Computed values

Crystal & Space group & Method & Average DOS within approximately ±0.2 eV of the Fermi level [states/eV per atom] & Spin polarization near the Fermi level [%] & Largest local magnetic moment (spin contribution) [μB] \\
\hline
cobalt chromium selenide (CoCr$_{2}$Se$_{4}$) & C2/m & HSE & 0.219 & 85.13 & 3.194 \\